{"compound": "Y₂TiSnO₇", "space_group": "Imma", "method": "r²SCANh", "magnetic moment [μB per formula unit]": 0.00}
{"compound": "SrGa4O7", "space_group": "C2/c", "method": "DFT-HSE06", "net moment [μB/formula unit]": 0.00}
{"compound": "Cs₁₃Fe₂O₅", "space_group": "P321", "method": "DFT-PBEsol", "net magnetic moment [μB per formula unit]": 0.00}
{"compound": "BiCu₂BS₄", "space_group": "I4̄2m", "method": "DFT-r2SCAN", "magnetic moment per formula unit [μB]": 0.00}
{"compound": "TlY2PuO8", "space_group": "Cmmm", "method": "DFT-r2SCAN", "magnetic moment per formula unit [μB]": 0.00}
{"compound": "Li₂MnGaN₄", "space_group": "I4̄", "method": "r²SCANh", "total magnetization [μB per formula unit]": 0.00}
{"compound": "Ag₁₆Al₁₆GeSe₂₃S₈", "space_group": "P2", "method": "r²SCANh", "magnetic moment [μB per formula unit]": 0.00}
{"compound": "KSnSb", "space_group": "P6₃mc", "method": "DFT-r2SCAN", "total magnetic moment per formula unit [μB]": 0.00}
{"compound": "Mn₇Pb", "space_group": "Fm3̄m", "method": "LDA (VWN)", "remark": "another spin order may be lower", "magnetic moment per formula unit [μB]": 24.57}
{"compound": "Fe₂CoPd", "space_group": "P4/mmm", "method": "DFT-PBEsol", "remark": "another spin order may be lower", "total magnetization [μB per formula unit]": 7.72}
{"compound": "CaTa3ON5", "space_group": "P31", "method": "DFT-HSE06", "magnetic moment [μB/formula unit]": 0.00}
{"compound": "MnAu₆Ag₂", "space_group": "C2/m", "method": "DFT-HSE06", "magnetic moment [μB per formula unit]": 4.71}
{"compound": "CsRbBa₂Br₆", "space_group": "Immm", "method": "DFT-r2SCAN", "magnetic moment [μB/formula unit]": 0.00}
{"compound": "YAs₃Te₆", "space_group": "P2₁/m", "method": "r²SCAN+rVV10", "total spin moment [μB per formula unit]": 0.00}
{"compound": "Cs₂ThO₃", "space_group": "P6₃/mcm", "method": "r²SCAN+rVV10", "net magnetic moment [μB/formula unit]": 0.00}
{"compound": "AgAlTi₂O₆", "space_group": "R3̄", "method": "DFT-r2SCAN", "magnetic moment per formula unit [μB]": 0.00}